First-principles data

Hf₅ZrN₆ (space group C2/m), slab: large / DFT (r2SCAN) / r²SCAN ΔE_ads(H) -0.74 eV